Calculated properties

Mg₂Nb₂VO₈ in No. 15 / r2SCAN+U / K_0 151 GPa
Ta2CrCo in P4/mmm / PBEsol / K_0 243 GPa
Sb₂S in No. 164 / r2SCAN+rVV10 / K_0 36 GPa
Y₆GaAs₂Se₃ in No. 12 / r2SCAN / K_0 75 GPa
Cs₂NaInBr₄ in No. 10 / SevenNet-l3i5 (machine-learned potential) / K_0 13 GPa
C₂H₈N₄O₄Se in No. 2 / r2SCAN+rVV10 / K_0 21 GPa
La₃Pd₄In₂ in No. 12 / r2SCAN / K_0 78 GPa
WGe in No. 129 / PBEsol / K_0 219 GPa
Co₂O(PO₄) in No. 15 / r2SCAN+U / K_0 155 GPa
LuAgMg₂S₄ in No. 65 / r2SCAN+rVV10 / K_0 81 GPa
SrCu₂BS₄ in No. 121 / r2SCAN / K_0 78 GPa
FeNiPt₂ in No. 47 / r2SCAN / K_0 224 GPa
Mn2CoRhZn4 in P4/mmm, 1 + 1 superlattice / MACE-MPA-0 (machine-learned potential) / K_0 139 GPa
Zr2VGaN in Cmc21 / PET-OMat-S (machine-learned potential) / K_0 143 GPa
Sr₂Au₄Zn₃Al in No. 115 / r2SCAN / K_0 76 GPa
InAl2Se3 in C2/m / SevenNet-0+D3(BJ) (machine-learned potential) / K_0 26 GPa